Calculated properties

According to DFT-PBE, RbLa2FeTe5 (I4/mcm) has a unit-cell volume of 1225 Å³ and a number of atoms in the cell of 36.

At the hybrid DFT (HSE06) level, Lu2O3 (R-3c) shows a unit cell volume (hexagonal axes) of 411.6 Å³ and a number of formula units Z of 6.

According to DFT (r2SCAN), Ti19N21 (Cm) has a cell volume of 1578 Å³ and a number of atoms in the cell of 160.

At the r²SCAN+D3(BJ) level, TiZrS4 (C2/c) shows a conventional cell volume of 501.1 Å³, a number of formula units Z of 4 and a volume per atom of 20.88 Å³.

According to PBE+D3, α-La2S3 has a cell volume (20 atoms) of 486.8 Å³ and a volume per atom of 24.34 Å³.

According to DFT (r2SCAN), Cs2Ag2F13 (P-1) has a unit cell volume (17 atoms) of 299.5 Å³.

According to DFT (r2SCAN), Mn3Ni4Al (Im-3m) has a unit cell volume (16 atoms) of 196.6 Å³.

According to DFT (r2SCAN), SrRuAgP (P4/nmm) has a unit cell volume (8 atoms) of 174.4 Å³.

At the DFT-PBEsol level, BiO2 (C2/c) shows a volume of the conventional unit cell (24 atoms) of 339.0 Å³.

According to DFT (r2SCAN), Ti2TaNb5 (I4/mmm) has a volume of the unit cell of 284.8 Å³, a number of formula units Z of 2 and a volume per atom of 17.80 Å³.

According to MACE-MPA-0 (machine-learned potential), B2 NiAl (Pm-3m) has a volume of the unit cell of 24.00 Å³ and a number of atoms in the cell of 2.

According to DFT-PBEsol, In2Ga2AlPAs4 (Cm) has a volume of the conventional unit cell (20 atoms) of 484.6 Å³.

At the DFT (LDA) level, Ru3As2 (P-3m1) shows a unit cell volume of 73.95 Å³ and a number of formula units Z of 1.

At the r²SCAN+rVV10 level, BiSc3O4Cl4 (P4mm) shows a volume of the conventional unit cell (12 atoms) of 200.3 Å³ and a volume per atom of 16.69 Å³.

According to PBE+U, Gd9Nb4As (P6_3/mmc) has a volume of the unit cell of 779.2 Å³ and a number of formula units Z of 2.

At the DFT (r2SCAN) level, GaAlPSb (Pmm2) shows a unit-cell volume of 97.99 Å³ and a number of formula units Z of 1.